rhombohedral Os7Ru2As6 [R3] by DFT (LDA) -> electronic density of states near the Fermi level (within about 0.4 eV) 0.707 states/eV per atom
cubic Mg3InN [Pm-3m] by DFT-r2SCAN -> total magnetic moment per atom 0.0 Bohr magnetons per atom
trigonal ScInWO6 [P-31c] by DFT-PBEsol -> ΔH_f -2.4 eV atom⁻¹
AgTe2Se [I4mm] by r2SCAN+rVV10 -> Ag–Se nearest-neighbor distance 2.86 Å, NN Te–Te separation 2.89 Å
monoclinic sodium strontium orthoborate [P21/c] by DFT-r2SCAN -> elastic tensor component C11 169 GPa, elastic tensor component C12 60.3 GPa, elastic tensor component C13 45.3 GPa, elastic tensor component C22 146 GPa, elastic tensor component C23 45.4 GPa, elastic tensor component C33 120 GPa
triclinic CdSnGeAsP [P1] by DFT-HSE06 -> computed bandgap energy 0.6 eV
tetragonal CuAl2BiSe2 [I-4m2] by DFT-PBEsol -> V/N 25 A^3/atom
orthorhombic lithium iron nitride [Ibam], temperature: 300 K by DFT-r2SCAN -> lattice thermal conductivity (k_L) 13 W/m·K, lattice thermal conductivity κ_pure of isotopically pure material 13 W/m·K, lattice thermal conductivity at a grain size of 100 nm 9.7 W/m·K, thermal diffusivity of the lattice 3.9 mm²/s, isochoric heat capacity per unit volume 3.26 MJ/(m³ K), heat-capacity-weighted mean anharmonic linewidth relative to frequency (%) 3.1
GeSiS4 [I-4], Mn on Ge's site, in the growth that favours it most by r2SCAN with HSE06 band edges -> formation energy in the -1 charge state with the Fermi level at the valence band maximum 2.89 eV, formation energy in the -2 charge state with the Fermi level at the valence band maximum 5.43 eV, formation energy in the -3 charge state with the Fermi level at the valence band maximum 9.31 eV
orthorhombic Rb2CoFeS4 [Fddd] by r2SCAN+rVV10 -> Co local moment -2.12 μB, Fe local moment 3.15 μB
Tl4ZrS4 [P-1] by DFT-HSE06 -> computed smallest direct gap 2.13 eV
monoclinic Rb2PdAsP [P21/m], +1.2% isotropic strain within the (001) plane by DFT-PBEsol -> V/N 29 A^3/atom
trigonal YMgNpO6 [P-31c] by DFT-r2SCAN -> Np–O nearest-neighbor distance 2.01 Å, Mg–O nearest-neighbor distance 2.08 Å, Y–O nearest-neighbor distance 2.30 Å
Cu6S2Se [I4/mmm] by HISS -> computed bandgap energy 0.7 eV
Y2Pd4AlSn [P-3m1] by DFT-r2SCAN -> elastic tensor component C11 178 GPa, elastic tensor component C12 103 GPa, elastic tensor component C13 80.7 GPa, elastic tensor component C33 150 GPa, elastic tensor component C44 39.1 GPa, elastic tensor component C14 -4.6 GPa
cubic SrCa3Pd [Pm-3m] by DFT-r2SCAN -> Sr local moment 0.09 μB, Pd local moment 0.05 μB
orthorhombic SrCuScS3 [Cmcm], electrons as charge carriers by HSE06 + spin-orbit coupling -> largest ratio of power factor to scattering time at 300 K 3.9 ×10¹⁰ W/(m K² s), largest ratio of power factor to scattering time at 600 K 11 ×10¹⁰ W/(m K² s), largest ratio of power factor to scattering time at 900 K 21 ×10¹⁰ W/(m K² s)
CuGaSe2(110)/Sr2Ta2O7(010) interface by r2SCAN+rVV10 -> work of interfacial separation 0.73 J/m2, minimum interfacial distance 1.97 Å, potential step due to the interface dipole 1.26 eV
triclinic Sb3AsI12Br8Cl24 [P1] by DD-r2SCANH with spin-orbit coupling -> computed bandgap energy 2.4 eV
hexagonal TlRbLa2O4 [P-6m2], using the CsRbLa2O4 cell parameters by DFT-PBEsol -> stiffness matrix element C33 86.47 GPa, stiffness matrix element C44 9.25 GPa, ν (Hill average) 0.338, aggregate compressional wave velocity V_P 3.671 km/s, transverse sound velocity v_t of the polycrystalline aggregate 1.817 km/s, Debye temperature Θ_D from the average sound velocity 224.2 K
CuSO4 [C2/c] by DFT-r2SCAN -> b-axis hole mass m_h,b 4.5 m0, m_h* along c 6.0 m0, m_h* (⊥ bc plane) 13 m0
Cs2InGaTe4 [I-42m] by DFT-HSE06 -> computed smallest direct gap 2.28 eV
amorphous silicon titanium boron aluminum oxide (Si0.69Ti0.13B0.11Al0.07O1.91) by r2SCAN+rVV10 (remark: a learned potential made the glass) -> ⟨Z*⟩ of Al 2.72 e, ⟨Z*⟩ of B 2.33 e, ⟨Z*⟩ of O -1.70 e, ⟨Z*⟩ of Si 3.34 e, ⟨Z*⟩ of Ti 3.92 e
Zr2Pd2GaSb [I-42d] by DFT-HSE06 -> computed smallest direct gap 0.76 eV, computed E_g^SOC 0.73 eV, computed direct gap E_g,dir with spin-orbit coupling included 0.73 eV
BaFeTeO6 [P312] by r2SCAN+U (remark: Force constants that were fitted to randomly displaced supercells do give a clearly imaginary mode, which these waves may have missed) -> lattice vibrational free energy at 50 K 66 meV per atom, lattice vibrational free energy at 100 K 64 meV per atom, lattice vibrational free energy at 200 K 53 meV per atom, lattice vibrational free energy at 298 K 36 meV per atom, lattice vibrational free energy at 600 K -55 meV per atom, lattice vibrational free energy at 1000 K -230 meV per atom
(101) tetragonal Mn2Co4Ga2C surface [I4/mmm], slab thickness = 12.6 Å by DFT-PBEsol -> surface formation energy 2.2 J/m2
tetragonal ordered ZnSe0.8Te0.2 [I-4m2], -1% isotropic strain within the (100) plane by optB88-vdW -> computed bandgap energy 0.9 eV
θ-tantalum nitride [P-6m2], -1.5% isotropic strain within the (10-10) plane by r2SCAN+SOC -> electronic density of states near the Fermi level (within about 0.2 eV) 0.021 states/eV per atom, total energy per atom referenced to zero strain 13.01 meV per atom, average in-plane normal stress (+ tensile, − compressive) -13.30 GPa
YNbF6 [Cmmm] by DFT-r2SCAN -> V/N 19 A^3/atom
rhombohedral Cs2ScInBr6 [R-3] by r2SCAN+rVV10 -> m_e* (DOS) 5.1 m0, N_C (300 K) 2.9e+20 cm^-3, ΔE to next CB 0.01 eV, effective mass of holes 0.79 m0, m*_DOS,h 1.5 m0, effective density of states at the valence band edge at 300 K 4.8e+19 cm^-3
tetragonal Zn2SiS4 [I-42m], electrons as charge carriers by r2SCAN + spin-orbit coupling -> maximum PF/τ at 300 K with a Seebeck coefficient of at least 100 μV/K in magnitude 2.8 ×10¹⁰ W/(m K² s), maximum PF/τ at 600 K with a Seebeck coefficient of at least 100 μV/K in magnitude 35 ×10¹⁰ W/(m K² s)
ZnSe(100)/AlGaAs2(001) [zincblende (100)] junction, fit 4 by r2SCAN+rVV10 with HSE06 band edges (remark: not checked against measurements) -> valence band step from the substrate to the film -0.44 eV, conduction band step from the substrate to the film 0.15 eV